Calculated properties

| Crystal | Space group | Functional | Result |
|---|---|---|---|
| Sn4Co5Zr18 | #6 | r2SCAN meta-GGA | mean Bader charge (Zr) 0.95 e; mean Bader charge (Co) -2.12 e; mean Bader charge (Sn) -1.62 e |
| In4HgI2Br2 | #12 | r2SCAN+rVV10 | mean Bader charge (Hg) -0.13 e; mean Bader charge (In) 0.65 e; mean Bader charge (I) -0.57 e; mean Bader charge (Br) -0.67 e |
| Ca3Cu7Si4 | C2/m | r2SCAN meta-GGA | mean Bader charge (Ca) 1.38 e; mean Bader charge (Cu) -0.34 e; mean Bader charge (Si) -0.44 e |
| SeI2Cl | #1 | r2SCAN+rVV10 | mean Bader charge (Se) 0.26 e; mean Bader charge (I) 0.08 e; mean Bader charge (Cl) -0.43 e |
| K3PuO4 | Cmmm | r2SCAN+U | mean Bader charge (K) 0.82 e; mean Bader charge (Pu) 2.48 e; mean Bader charge (O) -1.24 e |
| HfGeTe | P4/nmm | r2SCAN+rVV10 | mean Bader charge (Hf) 1.65 e; mean Bader charge (Ge) -0.68 e; mean Bader charge (Te) -0.98 e |
| Au6Rb12O | #148 | r2SCAN meta-GGA | mean Bader charge (Rb) 0.68 e; mean Bader charge (Au) -1.09 e; mean Bader charge (O) -1.49 e |
| Fe4LaSr3O12 | #229 | r2SCAN+U | mean Bader charge (Sr) 1.64 e; mean Bader charge (La) 2.18 e; mean Bader charge (Fe) 1.96 e; mean Bader charge (O) -1.25 e |